{"compound": "triclinic C7H10CuN2O6", "space_group": "P-1", "method": "r2SCAN+rVV10", "cell volume per atom [A^3/atom]": 8.7}
{"compound": "SrAgF6", "space_group": "R-3m", "method": "r²SCAN", "ε″ (interband, 3 eV)": 6.2, "ε″ (interband, 5 eV)": 1.7}